Simulation summary

r2SCAN+rVV10 gives Sr2RhSi (R3m) an E_exf per unit area of 52.0 meV/Å², an E_exf of 195 meV atom⁻¹, a single-layer electronic density of states at the Fermi energy of 0.96 per eV per atom, a Φ_monolayer of 3.03 eV and a M_tot (monolayer) of 0.52 μB per formula unit.
r2SCAN+rVV10 gives AuInTe2 (Pbcn) an E_exf per unit area of 23.5 meV/Å², an E_exf of 115 meV atom⁻¹ and an E_exf (lower-energy stacking) of 24.0 meV/Å².
r2SCAN+rVV10 predicts that BiHgO2Cl (P21/m) has an E_exf per unit area of 42.0 meV/Å², an E_exf of 134 meV atom⁻¹, an exfoliation energy without layer relaxation of 55.9 meV/Å² and a monolayer E_vac − E_VBM of 6.74 eV.
r2SCAN+rVV10 predicts that Ba2NiPt (R3m) has an E_exf per unit area of 37.5 meV/Å², an E_exf of 153 meV atom⁻¹, a single-layer electronic density of states at the Fermi energy of 0.67 per eV per atom, a Φ_monolayer of 2.71 eV and a M_tot (monolayer) of 1.28 μB per formula unit.
r2SCAN+D4 gives TiTaSe4 (P2/m) an E_exf per unit area of 18.0 meV/Å² and an E_exf (no vdW term) of 5.76 meV/Å².
r2SCAN+rVV10 gives HfSe5 (Cmcm) an E_exf per unit area of 16.9 meV/Å², an E_exf of 64 meV atom⁻¹, a Φ_monolayer of 5.12 eV, a layer thickness between outermost atomic planes of 5.16 Å and a centre-to-centre layer separation in the crystal of 6.87 Å.
r2SCAN+rVV10 predicts that Fe(SCN)2 (C2/m) has an E_exf per unit area of 14.6 meV/Å².
r2SCAN+rVV10 gives CrV2S6 (P2/c) an E_exf per unit area of 21.1 meV/Å², an E_exf of 65 meV atom⁻¹, a monolayer E_vac − E_VBM of 6.00 eV, an electron affinity (EA) of a single layer of 5.63 eV and a layer thickness between outermost atomic planes of 2.89 Å.